Computed values

At the r²SCAN level, Sr2SO in P4/mmm, #123 (remark: doubtful: it includes the strain energy of another functional's geometry) shows an energy of mixing from SrO and SrS in the Fm-3m structure of 257.1 meV/atom.
At the r²SCAN level, Sr4SO3 in Pm-3m, #221 (remark: doubtful: it includes the strain energy of another functional's geometry) shows an energy of mixing from SrO and SrS in the Fm-3m structure of 229.9 meV/atom.